Calculated properties

Calculations on FSb2W (C2/m) with r²SCAN+rVV10 yield a magnetic moment per formula unit of 0.0 μB.